When the Si<sub>2</sub>CN<sub>4</sub> (100)/In<sub>2</sub>O<sub>3</sub> (100) interface is calculated with r2SCAN+rVV10, the shortest interfacial contact distance is 1.57 angstrom. When C<sub>6</sub>H<sub>8</sub>O<sub>2</sub> [C2/c] is calculated with PET-OMat-S+D3(BJ) (machine-learned potential), the lowest optical phonon frequency at Γ (imaginary shown as negative) is 39.07 cm⁻¹. When Ga<sub>2</sub>SnTe<sub>4</sub> [C2/m] is calculated with HSE, the formation enthalpy is -0.25 eV per atom. When F substituting for O in CaO<sub>2</sub> [C2/c] is calculated with r2SCAN with HSE06 band edges, the 300 K emission peak width (FWHM) for capture of a CBM electron by the 0 charge state is 0.70 eV. We ran Meep, on r2SCAN with the gap of HSE06 on GaSnNbO<sub>6</sub> [P-42<sub>1</sub>m] and found that its extinction ratio of the wire-grid polariser at a wavelength of 193 nm is 37.0 dB and its wire grid polarizer transmission (193 nm) is 28 %. When K6WP4 [P63mc] is calculated with r2SCAN+rVV10 shifted to the HSE06 gap, the RI at 589 nm (polarization ⊥ c) is 3.17 and the refractive index for 589 nm light polarised parallel to the c-axis is 2.98. We ran HSE on Ce substituting for Si in amorphous silicon-oxygen (33.3 at.% Si and 66.7 at.% O) (average over sites) (remark: this method missed its lab check; a learned potential made the glass; HSE06 spreads holes too much in silica; often inside a band) and found that its vertical (Franck–Condon) 0 → +1 transition level above the VBM is -0.39 eV and its energy separation from the vertical 0 → +1 level up to the conduction band edge is 7.88 eV. We ran HISS on TaW<sub>4</sub> [R-3m] ((11-20) biaxial strain, ε = -1%) and found that its calculated band gap is 0.00 eV. When the RhGe/GaAs (110) interface is calculated with r²SCAN, the interfacial energy is 0.913 J m-2. We ran r2SCAN+U shifted to the HSE06 gap on SrUNbO6 [P-31c] and found that its optical absorption edge at 1 μm⁻¹ (direct transitions only) is 4.91 eV, its calculated E<sub>onset</sub> − E<sub>g</sub> is 1.54 eV, its optical absorption edge at 10 μm⁻¹ (direct transitions only) is 5.27 eV, its direct-transition absorption coefficient α(589 nm) is 0.00 per μm and its ideal PCE at 0.5 μm absorber thickness (direct transitions only) is 0.2 %. When the (1 0 1) face of CuPdRhS<sub>4</sub> [Imma] (outermost layer a half-occupied layer of Rh, subsurface Cu) is calculated with r²SCAN, the isotropic surface stress f (tensile positive) is -0.2 N/m. We ran r2SCAN and r2SCAN+rVV10 on MgAl<sub>2</sub>Te<sub>3</sub>Se [P1] and found that its ion-clamped dielectric constant is 6.04, its ionic contribution to the dielectric constant is 2.30, its real part of the refractive index is 2.46, its birefringence δ is 0.051, its normal-incidence reflectance below the band gap is 0.178 and its electronic polarizability is 31.9 Å³ per formula unit. We ran r²SCAN on Y<sub>3</sub>MgPd<sub>8</sub> [R3m] and found that its absorption cross section per particle volume (C<sub>abs</sub>/V) for a small sphere immersed in water, 400 to 700 nm is 17 μm²/μm³ and its absorption cross section per particle volume (C<sub>abs</sub>/V) for a small sphere immersed in water, 700 to 1350 nm is 5.7 μm²/μm³. We ran r²SCAN on ordered ScHf<sub>0.75</sub>Zr<sub>0.25</sub>N<sub>2</sub> [R-3m] and found that its plasma frequency ω<sub>p</sub> is 6.32 eV, its RMS Fermi velocity is 8.86 ×10⁵ m/s, its interconnect figure of merit ρλ is 11.3 ×10⁻¹⁶ Ω m², its smallest principal plasma frequency is 6.21 eV, its largest principal value of ω<sub>p</sub> is 6.38 eV and its ρλ product along the best axis is 11.2 ×10⁻¹⁶ Ω m². We ran r²SCAN on MnIr3 [Pmm2] and found that its EFG V<sub>zz</sub> (Mn) is 2.06 ×10²¹ V/m², its modulus of the manganese nuclear quadrupole coupling e²Qq/h is 16.4 MHz and its highest Mn NQR frequency is 4.92 MHz. We ran r2SCAN with HSE06 band edges on Si substituting for Al in CuAlGeS<sub>4</sub> [I-4] and found that its (1-/2-) defect level above the top of the valence band is 2.78 eV, its (1-/2-) defect level below the bottom of the conduction band is 0.19 eV, its (2-/3-) defect level above the top of the valence band is 2.91 eV and its (2-/3-) defect level below the bottom of the conduction band is 0.06 eV. When Rb<sub>2</sub>CaCdF<sub>6</sub> [Fm-3m] is calculated with GGA-PBEsol, the m<sub>e</sub>* is 0.53 m0. When PdAuF<sub>6</sub> [P2<sub>1</sub>/c] is calculated with r²SCAN, the E<sub>hull</sub> is 60 meV per atom, the cohesive energy of the solid is 2.86 eV per atom, the density ρ is 6.13 g/cm^3 and the SOC-corrected formation energy is -1.265 eV per atom. We ran r²SCAN on double perovskite Sr<sub>2</sub>DySbO<sub>6</sub> and found that its m<sub>e</sub>* is 0.43 m0. When MgAuZn [P6<sub>3</sub>/mmc] is calculated with r²SCAN, the modulus of the zinc nuclear quadrupole coupling e²Qq/h is 18.5 MHz and the highest Zn NQR frequency is 5.55 MHz. When Y<sub>3</sub>BC<sub>3</sub> [P4/mmm] is calculated with r²SCAN, the product of resistivity and electron mean free path along the least favourable axis is 56.2 ×10⁻¹⁶ Ω m². When PbHgSTe [Pmm2] is calculated with SOGGA, the lowest optical phonon frequency at Γ (imaginary shown as negative) is -34.64 cm⁻¹. We ran r2SCAN+rVV10 with HSE06 band edges on Si substituting for N in CuC<sub>3</sub>NH<sub>4</sub>I [P-1] and found that its ZPL position for hole capture by a center of charge -1 is 1.19 eV, its relaxation energy E<sub>rel</sub> (hole capture, initial charge -1) is 0.21 eV and its emission maximum assuming radiative hole capture by a center of charge -1 is 0.97 eV. We ran r2SCAN+rVV10 on Y<sub>2</sub>TeSe<sub>2</sub> [Immm] (remark: without LO-TO splitting) and found that its top zone-centre optical mode is 203 cm⁻¹. When Ta<sub>2</sub>MoS<sub>6</sub> [Cm] is calculated with the Boltzmann equation for a metal (on r2SCAN's electron-phonon coupling, with PBEsol's spin-orbit correction), the conduction-electron mean free path at 300 K calculated with r2SCAN plus any correction for spin-orbit interaction is 1.3 nm, the phonon-limited electrical resistivity at 300 K (r2SCAN, including any spin-orbit correction) is 199.73 uOhm cm, the r2SCAN square-wire resistivity ρ (w = 8 nm, T = 300 K, any SOC correction included) is 146.0 uOhm cm, the electron transport relaxation time τ<sub>tr</sub> at 300 K (Drude model, r2SCAN, incl. any SOC correction) is 3.5 fs, the electrical resistivity anisotropy ratio (max/min) is 123.44 and the electron-phonon resistivity at 300 K along the direction of highest conductivity is 132.33 uOhm cm. When Li<sub>3</sub>BiMnO<sub>6</sub> [C2] is calculated with r2SCAN+U, the largest on-site spin moment (sphere-integrated) is 2.63 Bohr magnetons. We ran r²SCAN on Hf<sub>3</sub>Sn<sub>2</sub>S<sub>8</sub> [C2/m] and found that its E<sub>hull</sub> is 64 meV per atom, its cohesive energy of the solid is 5.13 eV per atom, its density ρ is 5.28 g/cm^3 and its SOC-corrected formation energy is -1.340 eV per atom. When HoAgPb [P63mc] is calculated with r²SCAN, the ρ(300 K) is 35.0 uOhm cm. When Na<sub>2</sub>LaPuSe<sub>4</sub> [P2/m] is calculated with r2SCAN+rVV10, the m<sub>e</sub>* is 12.00 m0. We ran r²SCAN on YCuHfS<sub>4</sub> [Imma] (at T = 300 K) and found that its third-order anharmonic force in classically sampled thermal configurations as a percent of the harmonic force is 19, its percentage contribution of four-phonon processes to the scattering of heat-carrying phonons is 12 and its percentage of lattice thermal conductivity from wave-like tunnelling is 9. We ran r2SCAN+rVV10 on the (1 0 0) face of rock-salt CsH [Fm-3m] (outermost layer CsH, subsurface CsH) and found that its specific surface energy is 0.17 J m-2. When Mg3Pd [P63cm] is calculated with r²SCAN, the average Bader volume of Mg is 8.0 Å3 and the average Bader volume of Pd is 52.8 Å3.